Q: What does r2SCAN+D3(BJ) give for gamma-InSe [R3m] (at 3 GPa)?
A: The lowest zone-center optical phonon frequency (negative if imaginary) is 42.74 cm⁻¹.

Task: estimate the CHGNet 0.3.0+D3(BJ) (machine-learned potential) result for CdI2-type stannic selenide (+3.38% shear strain between [11-20] and [0001]) (remark: doubtful: it relaxed to a cell whose proportions differ from the given one's by over 8%).
Answer: lowest zone-center optical phonon frequency (negative if imaginary) 79.50 cm⁻¹

Task: estimate the GGA-PBEsol result for NbPd2Al [P4/mmm].
Answer: lowest zone-center optical phonon frequency (negative if imaginary) 116.6 cm⁻¹, e-ph resistivity at room temperature (I ∥ ab) 13.32 uOhm cm, phonon-limited electrical resistivity ρ_c at room temperature 19.38 uOhm cm, electron-phonon coupling constant λ 0.416 and mean free path l_e of conduction electrons at room temperature 7.598 nm

Q: What does r²SCAN give for AgCuSnTe₄Zn [I4̄]?
A: The lowest zone-center optical phonon frequency (negative if imaginary) is 40.74 cm⁻¹.

Q: What does GGA-PBEsol give for BeGe₂N₄Zn [I4̄] (at 4.5 GPa)?
A: The lowest zone-center optical phonon frequency (negative if imaginary) is 201.0 cm⁻¹, the ⟨ε_∞⟩ is 5.694, the static refractive index n(0) averaged over directions is 2.386 and the birefringence (n_e − n_o) is 0.028.

Q: What does GGA-PBEsol give for Ca₄NPTe [Cmcm] (on the lattice of Ca4NAsTe)?
A: The lowest zone-center optical phonon frequency (negative if imaginary) is -33.91 cm⁻¹.

Q: What does r²SCAN give for TaTe₄ (tantalum tetratelluride) [P4/mcc] (+1.6% uniaxial strain along [001], other dimensions held)?
A: The lowest zone-center optical phonon frequency (negative if imaginary) is 32.47 cm⁻¹.

Q: What does rVV10 give for GeSbTe3 [R3m]?
A: The lowest zone-center optical phonon frequency (negative if imaginary) is 37.83 cm⁻¹.

Q: What does HSE give for Al₄Sb₃Se [Pmm2]?
A: The lowest zone-center optical phonon frequency (negative if imaginary) is -41.37 cm⁻¹.

Q: What does GGA-PBEsol give for wurtzite magnesium selenide [P6₃mc] (+1.2% biaxial strain in the (10-10) plane)?
A: The lowest zone-center optical phonon frequency (negative if imaginary) is 53.65 cm⁻¹, the direction-averaged lattice contribution to the thermal conductivity at room temperature is 17.14 W/m·K, the in-plane (⊥ c) lattice thermal conductivity at room temperature is 16.26 W/m·K, the c-axis lattice thermal conductivity at room temperature is 18.89 W/m·K and the isotropic average of the lattice thermal conductivity tensor at room temperature in the absence of isotopic disorder is 18.35 W/m·K.

Q: What does r²SCAN give for Cl₆CsInK₂ [R3]?
A: The lowest zone-center optical phonon frequency (negative if imaginary) is 38.79 cm⁻¹, the ⟨ε_∞⟩ is 2.400, the static refractive index n(0) averaged over directions is 1.549 and the birefringence (n_e − n_o) is -0.004.

Q: What does r²SCAN give for CaCu₂Sn₂ [C2/m] (-0.5% uniaxial strain along [001])?
A: The lowest zone-center optical phonon frequency (negative if imaginary) is 95.67 cm⁻¹.

Task: estimate the HSE06+D3 result for C2INO [P-1].
Answer: lowest zone-center optical phonon frequency (negative if imaginary) 27.92 cm⁻¹

Task: estimate the HSE result for TiGa2Al3 [P-4m2].
Answer: lowest zone-center optical phonon frequency (negative if imaginary) 88.73 cm⁻¹

Q: What does GGA-PBEsol give for AlMnSi [I4/mmm] (on the lattice of MnGaSi)?
A: The lowest zone-center optical phonon frequency (negative if imaginary) is 122.8 cm⁻¹.

Q: What does GGA-PBEsol give for ScAlN2 [P-4m2] (at 4 GPa)?
A: The lowest zone-center optical phonon frequency (negative if imaginary) is 267.6 cm⁻¹, the direction-averaged lattice contribution to the thermal conductivity at room temperature is 86.18 W/m·K, the in-plane (⊥ c) lattice thermal conductivity at room temperature is 101.7 W/m·K, the c-axis lattice thermal conductivity at room temperature is 55.09 W/m·K and the isotropic average of the lattice thermal conductivity tensor at room temperature in the absence of isotopic disorder is 86.25 W/m·K.

Q: What does GGA-PBEsol give for AuInSn₂ [P4mm]?
A: The lowest zone-center optical phonon frequency (negative if imaginary) is 38.72 cm⁻¹.

Q: What does GGA-PBEsol give for CuPt-ordered AlInP₂ [R3m] (at 1.5 GPa)?
A: The lowest zone-center optical phonon frequency (negative if imaginary) is 72.48 cm⁻¹, the direction-averaged lattice contribution to the thermal conductivity at room temperature is 35.48 W/m·K, the in-plane (⊥ c) lattice thermal conductivity at room temperature is 39.68 W/m·K, the c-axis lattice thermal conductivity at room temperature is 27.08 W/m·K and the isotropic average of the lattice thermal conductivity tensor at room temperature in the absence of isotopic disorder is 35.60 W/m·K.

Q: What does PET-OMAD-S (machine-learned potential) give for CGe₉ [R3m]?
A: The lowest zone-center optical phonon frequency (negative if imaginary) is 43.65 cm⁻¹.

Task: estimate the GGA-PBEsol result for GeSbZr [P4/nmm].
Answer: lowest zone-center optical phonon frequency (negative if imaginary) 100.8 cm⁻¹

Q: What does r²SCAN give for AsCaFMgO₄ [C2/c]?
A: The lowest zone-center optical phonon frequency (negative if imaginary) is 53.74 cm⁻¹, the ⟨ε_∞⟩ is 2.812 and the static refractive index n(0) averaged over directions is 1.677.
As measured, it has a refractive index of 1.66 (tilasite, single crystal, at 589 nm, single listed index).

Task: estimate the r²SCAN result for LuSe₈V₂Y [I4̄] (+1.5% biaxial strain in the (001) plane).
Answer: lowest zone-center optical phonon frequency (negative if imaginary) 50.06 cm⁻¹

Q: What does r²SCAN give for Rb2OsO2F4 [C2/m] (+2.25% shear strain between [010] and [100])?
A: The lowest zone-center optical phonon frequency (negative if imaginary) is 69.35 cm⁻¹, the ⟨ε_∞⟩ is 2.546 and the static refractive index n(0) averaged over directions is 1.596.

Task: estimate the GGA-PBEsol result for scheelite-type scandium orthovanadate (+1% biaxial strain in the (110) plane).
Answer: lowest zone-center optical phonon frequency (negative if imaginary) 171.0 cm⁻¹, ⟨ε_∞⟩ 6.125 and static refractive index n(0) averaged over directions 2.475